DFT-PBEsol gives Al$_{4}$Ti$_{3}$O$_{12}$ in R$\bar{3}$, #148 a unit cell volume (hexagonal axes) of 535.8 Å³ and a number of formula units Z of 3.